Simulation summary

monoclinic CaZn3O4 [C2/m] / SevenNet-l3i5 (machine-learned potential) / unit-cell volume (Z = 2) 180.4 Å³
rhombohedral KN3 (potassium azide) [R-3m] / hybrid DFT (HSE06) / unit-cell volume (hexagonal axes) 250.9 Å³ / number of formula units Z 3 / volume per atom 20.91 Å³
Zn2SnSiN4 [Pmn21] / DFT (r2SCAN) / unit cell volume 187.7 Å³ / number of formula units Z 2
orthorhombic In4PBiSb2 [Amm2] / r²SCAN+SOC / unit cell volume (Z = 2) 535.8 Å³
tetragonal BaRh2B2 [I4/mmm] / DFT (r2SCAN) / unit cell volume 174.9 Å³ / number of formula units Z 2
orthorhombic InSI (indium sulfide iodide) [Pbca] / hybrid DFT (HSE06) / unit-cell volume 945.4 Å³ / number of atoms in the cell 24
ThSiC2 [P21/c] / DFT (r2SCAN) / conventional cell volume 269.4 Å³ / number of atoms in the cell 16
cubic FeCoRuSi [F-43m] / DFT (r2SCAN) / unit-cell volume 190.6 Å³ / number of atoms in the cell 16
RbAuSe2O8 [P-1] / hybrid DFT (HSE06) / unit cell volume (Z = 1) 208.5 Å³ / volume per atom 17.37 Å³
cubic Si3Ge5 [P-43m] / DFT (PBE) / unit cell volume 180.2 Å³ / number of formula units Z 1
Mg6SSe5 [C2/m] / DFT (r2SCAN) / cell volume (24 atoms) 479.9 Å³ / volume per atom 20.00 Å³
monoclinic LiCdGaS3 [Cc] / r²SCAN+rVV10 / volume of the unit cell (Z = 4) 513.8 Å³ / volume per atom 21.41 Å³
tetragonal Pt5Cu [P4/mmm] / DFT (r2SCAN) / conventional cell volume 88.07 Å³ / number of formula units Z 1 / volume per atom 14.68 Å³
HgIn4As4Te [R3m] / DFT (PBEsol) / unit cell volume (hexagonal axes, Z = 3) 883.0 Å³ / volume per atom 29.43 Å³
orthorhombic Ni3S [Cmcm] / DFT (r2SCAN) / cell volume (Z = 4) 186.3 Å³
tetragonal VNi6Si [P4/mmm] / MACE-MPA-0 (machine-learned potential) / cell volume 88.02 Å³ / number of formula units Z 1
tetragonal YbSb2O4Cl [P4/mmm] / SevenNet-0 (machine-learned potential) / unit-cell volume 123.1 Å³ / number of formula units Z 1
NaPF6 [P1] / r²SCAN+rVV10 / conventional cell volume 709.9 Å³ / number of formula units Z 6
LaHfCo10 [Pmmm] / DFT (r2SCAN) / cell volume (12 atoms) 164.6 Å³ / volume per atom 13.72 Å³
monoclinic Y8AuSc7O16(O2)8 [Cm] / DFT (r2SCAN) / unit cell volume 1147 Å³ / number of atoms in the cell 96 / volume per atom 11.95 Å³
monoclinic Sn3Cl8 [P21/c] / rVV10 / cell volume V (Z = 2) 603.8 Å³ / volume per atom 27.44 Å³
tetragonal AgIn2SbTe2 [I-4m2] / DFT (LDA) / conventional cell volume 395.5 Å³ / number of formula units Z 2
tetragonal LiNiRhGa4 [P4/mmm] / DFT (r2SCAN) / unit cell volume (Z = 1) 98.49 Å³
CaI2·4H2O [P21/c] / r²SCAN+rVV10 / unit cell volume (30 atoms) 450.0 Å³
tetragonal Cs4SnPb3Br12 [I4/m] / DFT (PBEsol) / cell volume V (40 atoms) 1555 Å³
monoclinic GaIn2Sb3 [Cc] / DFT (PBEsol) / volume of the conventional unit cell (Z = 4) 780.2 Å³ / volume per atom 32.51 Å³
VO2F [Ima2] / r²SCAN+rVV10 / cell volume (16 atoms) 191.2 Å³ / volume per atom 11.95 Å³
Sc5As2Te [Pnma] / r²SCAN+rVV10 / unit-cell volume (Z = 4) 664.0 Å³ / volume per atom 20.75 Å³
tetragonal AgCo3Al4 [P4/mmm] / PET-OMat-S (machine-learned potential) / unit cell volume 102.7 Å³ / number of atoms in the cell 8 / volume per atom 12.84 Å³
tetragonal PtRhNiAl3 [I4/mmm] / HSE12s / volume of the conventional unit cell (24 atoms) 310.9 Å³
orthorhombic La2Ni2O3N [Fmmm] / hybrid DFT (HSE06) / unit cell volume 417.9 Å³ / number of formula units Z 4
SiCl4 [I-43m] / rVV10 / unit cell volume (10 atoms) 316.9 Å³